formula & symmetry & method & result \\
\hline
SbS & P21/c & r2SCAN+rVV10 & volume of the conventional unit cell (Z = 16) 928.6 Å³ \\
K2TaNbO6 & Cm & r2SCAN+rVV10 & volume of the conventional unit cell 254.6 Å³; number of formula units Z 2 \\
Au2Ge5Te6Se2 & P-3m1 & r²SCAN & volume of the conventional unit cell (15 atoms) 383.4 Å³ \\
TaW6 & I4/mmm & EAM (force field) & volume of the conventional unit cell 225.3 Å³; number of atoms in the cell 14; volume per atom 16.09 Å³ \\
YTaPt2 & Amm2 & PBEsol & volume of the conventional unit cell 149.9 Å³; number of formula units Z 2; volume per atom 18.74 Å³ \\
Ni2Pd4AlSi5 & Pmc21 & r²SCAN & volume of the conventional unit cell (24 atoms) 334.6 Å³; volume per atom 13.94 Å³ \\
La2Ni4PtSb3 & P-4m2 & r²SCAN & volume of the conventional unit cell 194.4 Å³; number of atoms in the cell 10 \\
NiRhAl3 & Cmcm & MACE-MPA-0 (machine-learned potential) & volume of the conventional unit cell (20 atoms) 267.3 Å³ \\
KScO2 & R-3m & WC & volume of the conventional unit cell (hexagonal axes) 161.7 Å³; number of formula units Z 3 \\
AlGa2PAs2 & I-4m2 & r²SCAN & volume of the conventional unit cell 263.3 Å³; number of formula units Z 2 \\
BeGeS3 & R3m & LDA & volume of the conventional unit cell (hexagonal axes, Z = 3) 262.7 Å³; volume per atom 17.52 Å³ \\
MnFeCo & I4mm & PBEsol & volume of the conventional unit cell (Z = 2) 65.49 Å³ \\
NaBBr4 & I-42m & r2SCAN+rVV10 & volume of the conventional unit cell (Z = 2) 325.7 Å³ \\
CSi3 & P-4m2 & PET-MAD-S 1.6 (machine-learned potential) & volume of the conventional unit cell (4 atoms) 57.94 Å³; volume per atom 14.49 Å³ \\
Th3B2C3 & P2/m & PET-MAD-S 1.6 (machine-learned potential) & volume of the conventional unit cell 125.0 Å³; number of formula units Z 1 \\
lithium hydrogen sulfide & Ama2 & PBE+D3 & volume of the conventional unit cell 183.0 Å³; number of atoms in the cell 12 \\
YPt4Al4 & P63/mmc & PBEsol & volume of the conventional unit cell 305.5 Å³; number of atoms in the cell 18; volume per atom 16.97 Å³ \\
PbMg5S4Se2 & P3m1 & PET-OMat-S (machine-learned potential) & volume of the conventional unit cell 311.4 Å³; number of atoms in the cell 12 \\
rock salt lutetium monoselenide & Fm-3m & PBE & volume of the conventional unit cell 179.3 Å³; number of atoms in the cell 8 \\
AuInO2 & P3m1 & MACE-MPA-0 (machine-learned potential) & volume of the conventional unit cell 72.26 Å³; number of atoms in the cell 4 \\
CsNa2Bi & Pmmn & r²SCAN & volume of the conventional unit cell 329.6 Å³; number of formula units Z 2 \\
SrIrP & P213 & r2SCAN+rVV10 & volume of the conventional unit cell (Z = 4) 252.4 Å³ \\
ZrWGe2 & P-6m2 & r²SCAN & volume of the conventional unit cell 74.06 Å³; number of formula units Z 1 \\
CaAl2H2 & P6/mmm & r²SCAN & volume of the conventional unit cell (5 atoms) 69.95 Å³; volume per atom 13.99 Å³ \\